DFT results

r2SCAN+rVV10 predicts that amorphous (SiO2)0.577(Al2O3)0.153(ZnO)0.196(La2O3)0.074 (remark: a learned potential made the glass; this method failed its lab check; its conductivities tend to be low) has a Allen-Feldman thermal conductivity at 300 K of 0.770 W/(m K) and a thermal diffusivity at 300 K of 0.380 mm²/s.

r2SCAN+rVV10 gives amorphous (Ta2O5)0.78(Y2O3)0.22 (remark: a learned potential made the glass; this method failed its lab check; its conductivities tend to be low) a Allen-Feldman thermal conductivity at 300 K of 0.773 W/(m K) and a thermal diffusivity at 300 K of 0.327 mm²/s.

r2SCAN+rVV10 predicts that amorphous (Ta2O5)0.869(TiO2)0.131 (remark: a learned potential made the glass; this method failed its lab check; its conductivities tend to be low) has a Allen-Feldman thermal conductivity at 300 K of 0.675 W/(m K) and a thermal diffusivity at 300 K of 0.309 mm²/s.

r2SCAN+rVV10 predicts that amorphous Hf50Lu28La22 oxide (remark: a learned potential made the glass; this method failed its lab check; its conductivities tend to be low) has a Allen-Feldman thermal conductivity at 300 K of 0.761 W/(m K) and a thermal diffusivity at 300 K of 0.321 mm²/s.

r2SCAN+rVV10 predicts that amorphous Si39C25N36 (at.%, 3.017 g/cc) (remark: a learned potential made the glass; this method failed its lab check; its conductivities tend to be low) has a Allen-Feldman thermal conductivity at 300 K of 1.46 W/(m K) and a thermal diffusivity at 300 K of 0.681 mm²/s.

r2SCAN+rVV10 predicts that amorphous Si33Se67 (remark: a learned potential made the glass; this method failed its lab check; its conductivities tend to be low) has a Allen-Feldman thermal conductivity at 300 K of 0.170 W/(m K) and a thermal diffusivity at 300 K of 0.147 mm²/s.